Computed values

W2InScO8 [P-3m1, no. 164] / r2SCAN+U / volume per atom: 18 Å³ per atom
Ca2SiGeO6 [Fm-3m] / r2SCAN / formation energy from the elements: -2.8 eV atom⁻¹
CsBe4As3 [P4/mmm], -1.5% uniaxial strain along [001] / PBEsol / hole eff. mass (directional harmonic avg.): 0.241 m0 / strain energy Es: 0.911 meV per atom / stress along the uniaxial loading direction (positive for tension): -1.038 GPa
TiScN [Pnma, no. 62], (100) surface plane, 10.6 Å film / r2SCAN (remark: doubtful: the cells may differ in a second way, such as a distortion that only some of them made, so their differences needn't come from the stated change) / density of states within about 0.2 eV of the Fermi energy: 0.686 states/eV per atom